compound	space group	method	remark	energy of mixing from CaHOF and ZnHOF in the R3m structure [meV/atom]
monoclinic CaF3H3O3Zn2	Cm	HSE06	doubtful: it includes the strain energy of another functional's geometry	6.248